Calculated properties

formula	symmetry	case	method	κl,avg (300 K, BTE, r2SCAN, mass of one element modified) [W/(m K)]	maximum directional κL at 300 K from the r2SCAN phonon Boltzmann transport equation with one element's mass modified [W/(m K)]	κ_lat along the lowest-conductivity axis (T = 300 K, BTE, r²SCAN, mass of one atomic species changed) [W/(m K)]	lattice thermal conductivity anisotropy κ_max/κ_min at 300 K with one element's mass changed (BTE, r2SCAN)	isotopically pure average lattice thermal conductivity at 300 K (r2SCAN, BTE, one element's mass changed) [W/(m K)]	mean relative phonon linewidth at 300 K (BTE, r2SCAN, one element's mass changed) [%]
monoclinic perovskite bismuth scandate	-	temperature: 300, mass of: Bi, mass: 88.9	Boltzmann equation in r2SCAN, with Bi's mass set to 88.9	3.01	3.44	2.78	1.24	3.01	2.96
chalcopyrite magnesium silicon arsenide	I-42d, no. 122	temperature: 300, mass of: Mg, mass: 65.4	Boltzmann equation in r2SCAN, with Mg's mass set to 65.4	13.20	13.60	12.40	1.10	13.58	0.64